Computed values

1. amorphous Sb₀.₄Se₀.₃₉S₀.₂₁: r²SCAN with HSE06's shift (remark: a learned potential made the glass; this method failed a lab check: Tauc gap, between like materials) calculated Tauc bandgap Eg 1.55 eV
2. Ta(110) on Hf-ended SrHfO3(010) (orthorhombic perovskite structure): r²SCAN+rVV10 (remark: this method failed a lab check: a work of adhesion's change between two substrates) interface separation energy 1.93 J m⁻², effective work of adhesion min(W_sep, 2γ_metal) 1.93 J m⁻², contact angle θ 109 degrees
3. Mn2GeSe4 [Pnma]: r2SCAN mean atoms-in-molecules (AIM) charge on Mn 1.20 e, mean atoms-in-molecules (AIM) charge on Ge 1.04 e, mean atoms-in-molecules (AIM) charge on Se -0.86 e
4. Tl₂SnS₃ [C2/m]: r²SCAN+rVV10 44 component of the elastic stiffness tensor in Voigt notation 10.9 GPa, 55 component of the elastic stiffness tensor in Voigt notation 3.0 GPa, 66 component of the elastic stiffness tensor in Voigt notation 18.5 GPa, 15 component of the elastic stiffness tensor in Voigt notation -3.8 GPa, 25 component of the elastic stiffness tensor in Voigt notation -2.3 GPa, 35 component of the elastic stiffness tensor in Voigt notation -2.4 GPa
5. Sr₂ZnO₂Br₂ [C2/m], biaxially strained by -0.5% in the (100) plane: r2SCAN strain energy 0.234 meV/atom, half-trace of the in-plane stress tensor (compression negative) -0.343 GPa
6. alpha-silver metavanadate [C2/c]: r2SCAN hole effective mass at 25° from [101] 1.2 mₑ, hole effective mass at 11° from [10−1] 3.7 mₑ, mh* (∥ b) 4.4 mₑ
7. CsRb₂Pa₃S₈ [Cm]: HSE06 calculated minimum direct band gap 0.83 eV
8. Sr₂DyNbO₆ [P2₁/c], Dy-on-Sr antisite: r²SCAN with HSE06 band edges (remark: further charges may be stable; 4f levels left out) (0/+) charge transition level above the VBM 4.25 eV, (0/+) charge transition level below the CBM 0.62 eV
9. KCr₃O₈ [P-1]: PBEsol (remark: doubtful: it relaxed to a cell whose proportions differ from the given one's by over 8%) largest on-site spin moment 2.125 μ_B
10. Cu₃GeS₄ [I-42m]: r2SCAN principal EFG component Vzz at the Ge site -0.06 ×10²¹ V/m², asymmetry parameter η of the Ge EFG tensor 0.00, Ge quadrupolar coupling magnitude 0.268 MHz, maximum germanium nuclear quadrupole resonance (NQR) frequency 0.045 MHz, principal EFG component Vzz at the S site 12.3 ×10²¹ V/m², asymmetry parameter η of the S EFG tensor 0.02
11. C₃H₂₀N₄O₁₀ [Fmm2]: optB86b-vdW electron band mass 0.66 mₑ
12. BaAgNiAl₅ [Imm2]: LDA calculated band gap 0.00 eV